{"formula": "ZnCd₂MgTe₄", "sg": "Pmm2", "xc": "r2SCAN", "conventional cell volume [Å³]": 265.0, "number of atoms in the cell": 8, "volume per atom [Å³]": 33.13}
{"formula": "LaO", "sg": "P3m1", "xc": "r2SCAN", "conventional cell volume [Å³]": 589.9, "number of formula units Z": 17, "volume per atom [Å³]": 17.35}
{"formula": "SrFI", "sg": "P4/nmm", "xc": "rev-vdW-DF2", "conventional cell volume (6 atoms) [Å³]": 161.4}
{"formula": "AuF₂", "sg": "Cmce", "xc": "vdW-DF3-opt2", "conventional cell volume [Å³]": 187.2, "number of formula units Z": 4, "volume per atom [Å³]": 15.60}
{"formula": "defect chalcopyrite Al₂ZnSe₄", "xc": "r²SCAN+rVV10", "conventional cell volume [Å³]": 332.6, "number of formula units Z": 2}
{"formula": "CrMo₈W₂", "sg": "C2/m", "xc": "r2SCAN", "conventional cell volume (22 atoms) [Å³]": 337.6}
{"formula": "TiV2O6", "sg": "C2/m", "xc": "r²SCAN+U", "conventional cell volume [Å³]": 225.9, "number of atoms in the cell": 18}
{"formula": "Y₂H₂ClI₃", "sg": "P3m1", "xc": "r²SCAN+D3(BJ)", "conventional cell volume (8 atoms) [Å³]": 198.8}